Calculated properties

r2SCAN gives CsAuF$_{3}$ (C2/m) an average electron effective mass of 1.10 m_0.
HSE06 predicts that CsAgCaH$_{4}$ (I4mm) has a calculated band gap of 2.38 eV.
r2SCAN gives CaPd$_{3}$P (P4/nmm) a volume-normalized absorption cross section of a small nanosphere in water (400–700 nm) of 18 μm²/μm³ and a volume-normalized absorption cross section of a small nanosphere in water (700–1350 nm) of 5.7 μm²/μm³.
r2SCAN predicts that K$_{6}$PbO$_{5}$ (I4mm) has an average Bader volume per K atom of 19.1 Å3, an average Bader volume per Pb atom of 17.8 Å3 and an average Bader volume per O atom of 18.2 Å3.
r2SCAN predicts that GdHg$_{2}$ (P6/mmm) has an average energy of a set of vacancies of 1.08 eV.
r2SCAN gives LaAuZn2Si (Imm2) a stiffness coefficient c$_{44}$ of 59.6 GPa, a stiffness coefficient c$_{55}$ of 55.5 GPa and a stiffness coefficient c$_{66}$ of 38.5 GPa.
a learned potential, quasi-harmonic to first order, on a structure that the potential relaxed and DFT didn't gives scandium monogermanide (ScGe) (Cmcm) a linear thermal expansion coefficient α$_{c}$ at 300 K calculated with a machine learning interatomic potential of 12.2 ×10⁻⁶ K⁻¹.
HSE06 gives CsPbI$_{2}$Br (Pnma) a calculated band gap of 2.42 eV.